Simulation summary

According to PBEsol, In₂BPSb₂ (I4̄m2) (remark: doubtful: differences from other cells or methods may come from unequal k-meshes, smearings or other settings) has a mean linear thermal expansion coefficient at 300 K of 3.690 10⁻⁶/K, a mean Grüneisen parameter at 300 K of 0.476 and an entropy at 298.15 K of 208.56 J/(mol K).